- Y2CoC [No. 71]: DFT (r2SCAN) cell volume V 164.0 Å³, number of atoms in the cell 8
- Ag2Pb2BrCl5 [No. 8]: DFT (PBEsol) cell volume V 641.9 Å³, number of atoms in the cell 20
- HfZrO4 [I-4m2]: DFT (PBEsol) cell volume V (12 atoms) 168.7 Å³, volume per atom 14.05 Å³
- RbCaAuS2 [No. 67]: DFT (PBEsol) cell volume V 575.2 Å³, number of formula units Z 4
- Al2SbAs [No. 31]: r2SCAN+rVV10 cell volume V (16 atoms) 413.0 Å³
- CdSn3S4 [No. 166]: DFT (r2SCAN) cell volume V (hexagonal axes, Z = 6) 1129 Å³
- LaGaTe2 [P21/m]: HSEsol cell volume V (Z = 2) 228.2 Å³, volume per atom 28.53 Å³
- CsKLiP [No. 160]: PET-OMat-S (machine-learned potential) cell volume V (hexagonal axes) 462.2 Å³, number of atoms in the cell 12
- BAl3P3As [No. 25]: DFT (PBEsol) cell volume V (Z = 1) 148.7 Å³, volume per atom 18.58 Å³
- In2WO4 [P212121]: r2SCAN+rVV10 cell volume V (Z = 4) 520.5 Å³
- Zn3S2Se [No. 119]: Stillinger-Weber (force field) cell volume V (Z = 2) 250.8 Å³, volume per atom 20.90 Å³
- CaTiF5 [No. 15]: hybrid DFT (HSE06) cell volume V (28 atoms) 421.9 Å³, volume per atom 15.07 Å³